DFT results

We ran DFT-HSE06 on Sn2HfGeAs4 in Cm and found that its mean distance from the As site to its first shell of neighbours is 2.608 Å.